{"compound": "Pb₄NiS₄", "space_group": "P4̄3m", "method": "r2SCAN", "unit cell volume [Å³]": 222.1, "number of formula units Z": 1, "volume per atom [Å³]": 24.68}
{"compound": "SiC₃O₈", "space_group": "C2", "method": "PBEsol", "unit cell volume [Å³]": 239.2, "number of atoms in the cell": 24}
{"compound": "Y₂ZrN₂S₂", "space_group": "Cmce", "method": "r2SCAN+rVV10", "unit cell volume [Å³]": 491.7, "number of formula units Z": 4, "volume per atom [Å³]": 17.56}
{"compound": "RuO₄", "space_group": "I4̄2m", "method": "vdW-DF-C09", "unit cell volume [Å³]": 146.0, "number of formula units Z": 2, "volume per atom [Å³]": 14.60}
{"compound": "CaCd₃ZnTe₅", "space_group": "R3m", "method": "PET-OMat-S (machine-learned potential)", "unit cell volume (hexagonal axes) [Å³]": 1095, "number of formula units Z": 3}
{"compound": "Cs₃Bi₂I₆Cl₃", "space_group": "P3̄m1", "method": "revPBE", "remark": "it relaxed far from the starting structure", "unit cell volume (14 atoms) [Å³]": 742.8}
{"compound": "SrPt₂Sb₂", "space_group": "P4/nmm", "method": "r2SCAN", "unit cell volume (10 atoms) [Å³]": 234.1}
{"compound": "HfZr₂O", "space_group": "C2/c", "method": "r2SCAN", "unit cell volume [Å³]": 283.2, "number of formula units Z": 4}
{"compound": "TaN", "space_group": "P6₃mc", "method": "optB88-vdW", "unit cell volume [Å³]": 52.41, "number of atoms in the cell": 4}
{"compound": "γ-Si3N4", "space_group": "Fd-3m", "method": "revTPSS", "unit cell volume (Z = 8) [Å³]": 465.9}
{"compound": "Ti₄ZnInN₂", "space_group": "P6̄m2", "method": "rVV10+U", "unit cell volume (8 atoms) [Å³]": 115.4}
{"compound": "ReMoSe₄", "space_group": "Cmmm", "method": "rMS-RPBEl", "unit cell volume [Å³]": 252.1, "number of atoms in the cell": 12}
{"compound": "Y₂Sc₂ZrP₃", "space_group": "P1", "method": "r2SCAN+rVV10", "unit cell volume (Z = 20) [Å³]": 3614}
{"compound": "Cu₆ZnIn", "space_group": "Pmm2", "method": "r2SCAN", "unit cell volume [Å³]": 102.9, "number of atoms in the cell": 8}
{"compound": "In₂GeSiO₇", "space_group": "Cm", "method": "LDA", "unit cell volume [Å³]": 265.7, "number of atoms in the cell": 22}
{"compound": "ordered GaSe₀.₅S₀.₅", "space_group": "Cm", "method": "PBEsol+D3(BJ)", "unit cell volume [Å³]": 529.0, "number of atoms in the cell": 24}